Calculated properties

| Compound | Symmetry | Functional | Result |
|---|---|---|---|
| Cl5 Re3 Te2 | I-4 | r²SCAN+rVV10 | density 6.33 g/cm³; energy above competing phases 45 meV/atom; cohesive energy 4.19 eV/atom |
| Gd2Mn2Cl | P63/mmc | r²SCAN+rVV10 | density 6.88 g/cm³; cohesive energy 4.06 eV/atom; states at Fermi level 0.41 per eV per atom |
| Ni1 O2 Y2 | I4/mmm | r²SCAN | density 5.13 g/cm³; energy above competing phases 338 meV/atom; cohesive energy 6.08 eV/atom; states at Fermi level 0.08 per eV per atom |
| K4 Mn5 Ni3 O18 | P1 | r²SCAN+U | density 3.78 g/cm³ |
| ErMo2Al4 | I4/mmm | r²SCAN | density 6.51 g/cm³; energy above competing phases 3 meV/atom; states at Fermi level 0.44 per eV per atom |
| Ca1 Ge2 Ir3 | Imma | r²SCAN | density 12.29 g/cm³; energy above competing phases 58 meV/atom; cohesive energy 5.76 eV/atom; states at Fermi level 0.37 per eV per atom |
| F8 Fe1 Ru1 | C2/m | r²SCAN+U | density 3.29 g/cm³; energy above competing phases 7 meV/atom |
| C3 Ga1 Ta4 | R-3m | r²SCAN | density 13.47 g/cm³; energy above competing phases 49 meV/atom; cohesive energy 7.79 eV/atom; states at Fermi level 0.38 per eV per atom |